Computed values

Compound; Symmetry; System; Theory; Remark; Result
Sr4Al6MoO16; I-4m2; holes; HSE06+SOC; -; "maximum PF/τ at 300 K 4.9 ×10¹⁰ W/(m K² s); maximum PF/τ at 600 K 11 ×10¹⁰ W/(m K² s); maximum PF/τ at 900 K 13 ×10¹⁰ W/(m K² s)"
tetragonal In₄AgNi; P4/mmm; at 6 GPa; r2SCAN; without LO-TO splitting; top zone-centre optical mode 215 1/cm
monoclinic Al₆CuNi₂Rh₃; C2/m; -; PBEsol; -; "electronic DOS in a window of about ±0.4 eV centered on the Fermi energy 0.448 states/eV per atom; Voigt–Reuss–Hill shear modulus 64.69 GPa; E_VRH 173.7 GPa; Poisson's ratio from the Hill-averaged bulk and shear moduli 0.342; aggregate compressional wave velocity VP 6.174 km s⁻¹; polycrystalline shear wave velocity 3.022 km s⁻¹"
amorphous Fe43Co36B21; -; -; r2SCAN; a learned potential made the glass; "mass density 7.748 g/cm³; average CN 12.185; bond length (mean) 2.436 angstrom; formation energy E_f 0.002 eV atom⁻¹"
cubic TiPuRa₂O₆; Fm3̄m; -; r2SCAN; -; effective mass of electrons 42.00 m0
tetragonal Mo₂SrSi₂C; P4/mmm; -; PBEsol; -; "lowest zone-center optical phonon frequency (negative if imaginary) 139.2 1/cm; phonon resistivity ρph perpendicular to c at T = 300 K 25.79 μΩ cm; phonon-limited resistivity along the c axis at 300 K 82.65 μΩ cm; EPC constant λ 0.410; mean free path of electrons at 300 K 5.411 nm"
monoclinic AlLaTe₂; Pm; -; PET-OMat-S (machine-learned potential); -; lowest zone-center optical phonon frequency (negative if imaginary) 72.86 1/cm
monoclinic Pt₂RhFe₂; C2/m; -; r2SCAN; -; "Fermi-level density of states g(EF) in the presence of SOC 0.63 per eV per atom; E_coh (SOC) 5.19 eV atom⁻¹"
cubic Cr₄AlAgTe₈; F4̄3m; -; r2SCAN+rVV10; -; "hull distance 0.0 meV per atom; cohesive energy 3.43 eV atom⁻¹; ρ 6.04 g/cm³; energy of formation including the spin-orbit interaction -0.431 eV atom⁻¹"
ScSbTe; P4/nmm; -; r2SCAN; -; ΔHf -0.92 eV atom⁻¹
tetragonal Zr₂La₂O₅Se₂; I4/mmm; at 600 K; r2SCAN; -; "κL along a in a single 100 nm grain 3.5 W m⁻¹ K⁻¹; lattice contribution to the thermal conductivity along b within one grain of size 100 nm 3.5 W m⁻¹ K⁻¹; lattice contribution to the thermal conductivity along c within one grain of size 100 nm 1.1 W m⁻¹ K⁻¹"
monoclinic GaNi₄Nb; C2/m; -; r2SCAN; -; "imaginary dielectric function ε2 (interband only) at 3 eV 23; imaginary dielectric function ε2 (interband only) at 5 eV 8.8"
orthorhombic AlAgP₂S₆; Fdd2; -; r2SCAN; -; "C11 25.2 GPa; C12 21.7 GPa; C13 14.4 GPa; C22 39.6 GPa; C23 25.6 GPa; C33 97.1 GPa"
orthorhombic GaU; Cmmm; started as Cmcm; PBEsol; -; "ρ 13.42 g/cm³; avg. NN distance rNN 2.602 angstrom; lattice parameter a 5.350 angstrom; unit-cell edge length b 10.67 angstrom; c lattice constant 5.337 angstrom; shortest distance between gallium and a neighbouring atom 2.638 angstrom"
Ca2Ag3AuAl4; P-4m2; -; r2SCAN; -; "imaginary dielectric function ε2 (interband only) at 3 eV 5.0; imaginary dielectric function ε2 (interband only) at 5 eV 4.8"
trigonal YLaO₃; P3m1; -; HSE06; -; "calculated minimum direct band gap 5.98 eV; calculated SOC-corrected band gap 5.51 eV"
monoclinic ordered SrSn₀.₅Ge₀.₅; P2₁/m; (001) face, Sr-terminated, with Sn beneath; r2SCAN; -; surface formation energy 0.81 J/m2
tetragonal Lu₄N₃; I4/mmm; -; SevenNet-0 (machine-learned potential); -; lowest zone-center optical phonon frequency (negative if imaginary) 105.0 1/cm
triclinic Cu₁₀MgO₂₆P₆; P1̄; -; r2SCAN; -; total magnetic moment per atom 0.00 μ_B/atom
rhombohedral NaSbF₆; R3̄; -; PBEsol+D3(BJ); -; effective mass of electrons 0.87 m0
orthorhombic Mg₃La₂Ge₆; Cmcm; -; r2SCAN; -; "hull distance 4 meV per atom; cohesive energy 3.86 eV atom⁻¹; ρ 5.32 g/cm³"
HfTa2W3C6; P4mm; -; PBEsol; -; V/N 10.7 A^3/atom
orthorhombic Zn₂SnO₄ (010) [spinel (110)] covered by tetragonal Sr₂Nb₅O₉ (001); -; -; r2SCAN+rVV10; -; "shortest film–substrate distance 2.40 angstrom; interface dipole potential step ΔV -2.94 eV"
orthorhombic CuRhHf; Cmcm; -; r2SCAN; -; "Hf 5d PDOS at EF (states/eV/Hf atom) 0.95; Rh 4d PDOS at EF (states/eV/Rh atom) 0.24; Cu 3d PDOS at EF (states/eV/Cu atom) 0.18"